First-principles data

According to DFT-r2SCAN, Mo<sub>2</sub>CrSi (P4<sub>2</sub>/mmc) has a ΔH<sub>f</sub> of -0.23 eV per atom. At the DFT-PBEsol level, ordered Ga<sub>0.625</sub>In<sub>0.375</sub>Sb (P3m1) shows a compression modulus of 47 GPa. According to DFT-r2SCAN, GaAlSb2 (R3m) has a shear modulus G of 34 GPa and an elastic modulus of 83 GPa. According to r2SCAN+rVV10 with HSE06 band edges, Ag<sub>2</sub>O<sub>3</sub>(110) with a GeSb<sub>2</sub>Te<sub>4</sub>(0001) overlayer has a valence band offset ΔE<sub>v</sub> (positive if lower in the substrate) of 1.53 eV. At the DFT-HSE06 level, Cs3Fe2Br8 (C2/m) shows a computed band gap of 0.76 eV. At the r2SCAN+rVV10 level, SiTe<sub>2</sub>(0001)/triclinic HfZrO<sub>4</sub>(101) [baddeleyite (-101)], coincidence cell 3 (remark: this method failed a lab check: work of separation) shows an ideal work of separation of 0.573 J/m2. At the DFT-r2SCAN level, the ordered MgSe<sub>0.5</sub>S<sub>0.5</sub> (11-20) surface (P3m1) (terminated by Mg<sub>2</sub>SeS over Mg<sub>2</sub>SeS) shows a mean tensile surface stress (τ<sub>11</sub> + τ<sub>22</sub>)/2 of 0.1 N/m. According to DFT-r2SCAN, Cd<sub>2</sub>PaPuO<sub>8</sub> (Cmmm) has a conduction-band effective mass of 25.00 m₀. At the HSE06+SOC level, electrons in BaYCuTe2S (Cmcm) shows a (PF/τ)_max (300 K) of 3.0 ×10¹⁰ W/(m K² s), a (PF/τ)_max (600 K) of 8.3 ×10¹⁰ W/(m K² s) and a (PF/τ)_max (900 K) of 15 ×10¹⁰ W/(m K² s). According to DFT-r2SCAN, MgScZr<sub>2</sub>N<sub>4</sub> (Imma) has a real part of the dielectric function at 633 nm of 1.7 and an imaginary part of the dielectric function at 633 nm of 0.62. According to r2SCAN+SOC, hole-type charge carriers in thorium oxide (Fm-3m) has a Seebeck coefficient α for a doping density of 1e+18/cm³ at 900 K of 892 μV K⁻¹, a Seebeck coefficient α for a doping density of 1e+19/cm³ at 900 K of 694 μV K⁻¹, a Seebeck coefficient α for a doping density of 1e+20/cm³ at 900 K of 495 μV K⁻¹ and a Seebeck coefficient α for a doping density of 1e+21/cm³ at 900 K of 298 μV K⁻¹. According to DFT-r2SCAN, YNi<sub>2</sub>Al (R-3m) has an unscreened free-carrier plasma energy ħω_p of 5.59 eV, a lowest principal unscreened plasma frequency of 4.08 eV, an energy of the lowest plasmon mode of 14.20 eV, a plasmonic figure of merit −ε′/ε″ at 633 nm of 0.37, an α<sub>s</sub> (opaque sample) of 35 % and a light transmittance τ<sub>v</sub> of a 10 nm layer of 28 %.